First-principles data

r²SCAN predicts that the Ti-W compound Ti5W (P4/mmm, no. 123) has a unit-cell volume (Z = 1) of 101.7 Å³ and a volume per atom of 16.96 Å³.
SevenNet-0 (machine-learned potential) predicts that L10 VRh has a unit-cell volume of 27.45 Å³ and a number of formula units Z of 1.
PET-OMat-S (machine-learned potential) predicts that MoRu3 (P-6m2) has a unit-cell volume of 57.05 Å³ and a number of atoms in the cell of 4.
GFN1-xTB (tight binding) predicts that Si4CGe3 (P3m1, no. 156) has a unit-cell volume of 159.5 Å³, a number of formula units Z of 1 and a volume per atom of 19.94 Å³.